Simulation summary

[r2SCANh] La3N2F3 (C2/m): net magnetic moment μ = 0.0 μB/atom
[DFT-r2SCAN] B2 ruthenium monoaluminide: net magnetic moment μ = 0.0 μB/atom
[r2SCAN+U] Li4CoPtO6 (C2, monoclinic): net magnetic moment μ = 0.1 μB/atom
[PBEsol+SOC] ordered CoNiGe0.5Si0.5 (P4mm, tetragonal): net magnetic moment μ = 0.1 μB/atom
[rev-vdW-DF2] Ni5Li (P4/mmm): net magnetic moment μ = 0.4 μB/atom
[DFT-r2SCAN] Ba5Au2In (I4/mcm, tetragonal): net magnetic moment μ = 0.0 μB/atom
[DFT-r2SCAN] Pt2IrTeSe5 (Pnma, orthorhombic): net magnetic moment μ = 0.0 μB/atom